* NiFeCr (I4mm): DFT (r2SCAN) energy above the hull (EAH) 214 meV per atom, crystal binding energy relative to isolated atoms 4.12 eV per atom, electronic DOS g(EF) 0.39 per eV per atom, unenhanced Sommerfeld coefficient γ 2.73 mJ/(mol K²), mass density 7.76 g/cm^3